Compound & Symmetry & Method & ρ [g/cm³] & Signed distance to the hull of all other phases (positive above) [meV/atom] & Cohesive energy of the solid [eV atom⁻¹] \\
\hline
WSrN3 & C2/m, monoclinic & r²SCAN & 6.43 & 220 & 5.48 \\